[DFT-r2SCAN] AgPdMoO5 (C2/c): cell volume per atom = 15.4 Å^3/atom
[DFT-r2SCAN] BiAuO2 (P2_1/m, monoclinic), (001) facet: surface ionization energy = 4.93 eV
[r2SCAN+rVV10 with HSE06 band edges] Bi2Se2S (R3m, rhombohedral), F-for-S substitution, under the most favorable growth conditions for the defect: midgap formation energy = 0.17 eV
[optB88-vdW] HfSe3 (P21/m): computed band gap = 0.18 eV [experiment: optical gap = 1.02 eV (ZrSe3 type, diffuse reflectance spectroscopy)]
[r2SCAN+rVV10] Sc3Te4 (Cmmm, orthorhombic): cell volume per atom = 28.1 Å^3/atom
[HSEsol] Ti6Al7 (R-3m), Ge substituting for Al (6-fold site), 1 in 28: electronic density of states near the Fermi level (within about 0.4 eV) = 0.382 states/eV per atom
[DFT-r2SCAN] strontium amide (Sr(NH2)2) (P2_1/c, monoclinic): energy above hull (E_hull) = 0.0 meV per atom, atomization energy per atom = 3.60 eV per atom, calculated density = 2.45 g cm⁻³ [experiment: Sr(NH2)2 (anatase type, I41/amd): density = 2.45 g/cm³ (pycnometry)]
[DFT-r2SCAN] barium tetragermanate-type BaSi4O9 (P321, trigonal): Pugh ratio (K/G) = 1.63, longitudinal speed of sound = 7.45 km s⁻¹, S-wave velocity V_S = 4.33 km s⁻¹, average speed of sound = 4.80 km s⁻¹, Θ_D = 629 K, minimal lattice thermal conductivity (k_min) = 1.7 W/m·K